DFT results

We ran PBEsol on TiP-type ZrAs (+1.8% [11$\bar{2}$0]/[0001] shear strain) and found that its N(E) within ~0.2 eV of E$_F$ is 0.301 states/eV per atom, its total energy per atom referenced to zero strain is 2.436 meV atom⁻¹ and its tangential stress is 2.182 GPa. We ran HSE06 + SOC on valence-band holes in Bi$_3$NbO$_7$ (bismuth niobium oxide) [P$\bar{1}$] and found that its highest power factor normalised by the relaxation time at room temperature is 14 ×10¹⁰ W/(m K² s), its highest power factor normalised by the relaxation time at 600 K is 25 ×10¹⁰ W/(m K² s) and its highest power factor normalised by the relaxation time at 900 K is 28 ×10¹⁰ W/(m K² s). We ran r2SCAN+D3(BJ) on Ga$_6$In$_2$Se$_7$S [P3m1] (-0.5% biaxial strain parallel to (0001)) and found that its frequency of the lowest Γ-point optical mode (negative values denote imaginary frequencies) is 11.37 1/cm. We ran r2SCAN+rVV10 on Ir(111) on HfO2(110) (polar orthorhombic hafnia structure) and found that its film–substrate separation is 2.09 Å. When Li$_5$Cu$_2$Ni$_3$O$_{10}$ (lithium copper nickel oxide) [P$\bar{1}$] is calculated with r²SCAN, the heat of formation is -1.4 eV per atom. When Mo$_{12}$NiSi$_3$ (molybdenum nickel silicide) [Pmmm] is calculated with r2SCAN+rVV10, the hyperbolic window width ΔE is 0.00 eV, the chroma in the L*a*b* color space is 0.0, the L* is 82, the redness (a*) is 0.00, the b* color value (+ yellow, − blue) is 0.0 and the lowest of the three principal plasma energies is 2.66 eV. When δ′-Ti$_2$N is calculated with r²SCAN, the interband imaginary permittivity ε″ at 3 eV is 12 and the interband imaginary permittivity ε″ at 5 eV is 9.2. When SrUMoO6 [C2/c] is calculated with HSE06, the largest magnitude of the magnetisation integrated over one Mo-centred atomic sphere is 0.97 μ_B and the largest magnitude of the magnetisation integrated over one U-centred atomic sphere is 0.11 μ_B.